crystal & symmetry & theory & DOS at EF [per eV per atom] \\
\hline
Mo8Cr & I4/mmm & r²SCAN & 0.45 \\